| Compound | Space group | Method | Result |
|---|---|---|---|
| SnLi2Se3 | No. 44 | r2SCAN+rVV10 | volume of the unit cell (Z = 2) 301.4 Å³; volume per atom 25.12 Å³ |
| HgC12N6H8Cl2 | No. 2 | r2SCAN+rVV10 | volume of the conventional unit cell (29 atoms) 332.9 Å³; volume per atom 11.48 Å³ |
| Ir2CeP2 | No. 139 | DFT (PBEsol) | volume of the unit cell (Z = 2) 159.5 Å³ |
| SrLa2Be2P4ON10 | P4bm | r2SCAN meta-GGA | volume of the conventional unit cell 462.4 Å³; number of formula units Z 2 |
| Al4Pt5PdCa2 | No. 65 | SevenNet-0 (machine-learned potential) | volume of the conventional unit cell (24 atoms) 433.3 Å³ |
| Ag3Pd3Sn2 | Pm | DFT-LDA | unit-cell volume (Z = 1) 130.6 Å³; volume per atom 16.33 Å³ |
| Rh8Ge | I4/mmm | HSE12 | unit cell volume (18 atoms) 243.0 Å³ |
| WCu2Zn | P4/mmm | HSE12 | conventional cell volume (Z = 1) 53.09 Å³ |
| Pb2Ni3As2 | No. 166 | r2SCAN meta-GGA | cell volume (hexagonal axes) 375.1 Å³; number of formula units Z 3; volume per atom 17.86 Å³ |
| ZnIrCoTa | No. 216 | r2SCAN meta-GGA | unit cell volume (Z = 4) 225.4 Å³ |
| orthorhombic silver selenogallate | - | HSE06 hybrid DFT | cell volume V 403.4 Å³; number of atoms in the cell 16 |
| dinitrogen oxide | No. 62 | PET-OMAD-S+D3(BJ) (machine-learned potential) | unit cell volume (Z = 4) 191.3 Å³ |
| AlCu3 | No. 123 | EAM (force field) | unit-cell volume (4 atoms) 53.04 Å³ |
| Cs2ReI6 | Fm-3m | r2SCAN+rVV10 | conventional cell volume 1480 Å³; number of formula units Z 4; volume per atom 41.12 Å³ |
| Swarts reagent | No. 12 | r2SCAN+rVV10 | cell volume (Z = 4) 248.0 Å³; volume per atom 15.50 Å³ |
| Ga2AlAs3 | Imm2 | DFT (PBEsol) | cell volume (Z = 2) 276.1 Å³ |
| trigermanium tetranitride | No. 220 | r2SCAN meta-GGA | cell volume 316.1 Å³; number of atoms in the cell 28 |
| NiGe | P213 | SevenNet-0 (machine-learned potential) | volume of the unit cell (Z = 4) 104.1 Å³; volume per atom 13.02 Å³ |
| NiPdGe2 | No. 31 | PET-OMat-S (machine-learned potential) | conventional cell volume 121.8 Å³; number of formula units Z 2 |
| ScInAl2O6 | P21/m | r2SCAN meta-GGA | unit cell volume 190.4 Å³; number of formula units Z 2 |
| Sn2SSe3 | No. 164 | PBE+D3(BJ) | unit cell volume 283.5 Å³; number of formula units Z 2; volume per atom 23.62 Å³ |
| Cu3Au-type Ir3Hf | - | DFT (PBEsol) | cell volume 60.27 Å³; number of atoms in the cell 4 |
| Ta2WNbGe8 | No. 47 | PBE+rVV10L | volume of the unit cell 194.1 Å³; number of atoms in the cell 12 |
| Sr3BaCl4Br4 | No. 107 | HSE06 hybrid DFT | volume of the unit cell 777.6 Å³; number of formula units Z 2 |